{"formula": "L12 Au₃Ni", "xc": "HSE06", "volume of the unit cell [Å³]": 63.29, "number of formula units Z": 1}
{"formula": "La₃Y", "sg": "I4/mmm", "xc": "r2SCAN", "conventional cell volume [Å³]": 290.2, "number of atoms in the cell": 8, "volume per atom [Å³]": 36.27}
{"formula": "C₂₈H₃₂N₆", "sg": "P1̄", "xc": "r²SCAN+rVV10", "volume of the conventional unit cell [Å³]": 592.7, "number of atoms in the cell": 66}
{"formula": "Au₈GaAl₂", "sg": "C2/m", "xc": "r2SCAN", "volume of the conventional unit cell (Z = 2) [Å³]": 379.9}